Simulation summary

GaBAs2 (space group P3m1), neutral As vacancy (next to 1 B and 3 Ga), 36-atom cell
functional: r²SCAN
mean outward shift of the defect site's first shell of neighbours: -0.259 Å
largest shift of a host atom: 0.481 Å

CuAuTeSe3 (space group P21/m), electrons
functional: HSE06 + spin-orbit coupling
Seebeck coefficient at 900 K (doping 1e+18 per cm³): -81 μV/K
Seebeck coefficient at 900 K (doping 1e+19 per cm³): -224 μV/K
Seebeck coefficient at 900 K (doping 1e+20 per cm³): -167 μV/K

USb2O6 (space group C2/m)
functional: r2SCAN+rVV10
rms displacement at 298 K (O, a): 0.110 Å
rms displacement at 298 K (O, b): 0.093 Å
rms displacement at 298 K (O, c): 0.122 Å

VFeCoNi intermetallic (space group Pmmm)
functional: r²SCAN
net magnetic moment: 0.47 μB/atom

KLiHfCl6 (potassium lithium hafnium chloride) (space group P-31c)
functional: r2SCAN+rVV10
hole mass (in the ab plane): 14 m_e
hole mass (along c): 20 m_e

hexagonal Mg2Ni (space group P6222)
functional: r²SCAN
plasma energy (a): 3.8 eV
plasma energy (c): 4.8 eV

Cs4Ag3NpBr12 (cesium silver neptunium bromide) (space group Im-3m)
functional: r2SCAN+U
magnetisation: 0.050 T
spin polarisation at Fermi level: -1 %

B4 MgSe
functional: PET-OMAD-S (machine-learned potential)
volume: 26.1 Å³/atom

CaCdSe2 (space group R-3m), wavelength: 355, thickness: 2000, diameter: 50, bias: 3, gap: HSE06, bands: semilocal
functional: a photodiode's simulation (drift-diffusion, with HSE06's gap and AMSET on r2SCAN's bands)
photodiode bandwidth: 5.59 GHz
quantum efficiency at 355 nm: 100 %
bandwidth-efficiency product: 5.59 GHz
saturation current density: 476.9 A/cm²

KNa2VO4 (potassium sodium vanadium oxide) (space group I-42m), P = 2.5 GPa
functional: DFT-LDA
mean electronic relative permittivity: 2.954
long-wavelength refractive index (mean over directions): 1.719
birefringence (extraordinary less ordinary index): 0.008

Zr3Co2Sn3 (space group P-62m)
functional: GGA-PBEsol
density of states within about 0.4 eV of the Fermi level: 0.668 states/eV per atom

La6Pt3C (lanthanum platinum carbide) (space group P21/c)
functional: r²SCAN
field gradient Vzz (C): -0.70 ×10²¹ V/m²
field gradient's asymmetry (C): 0.71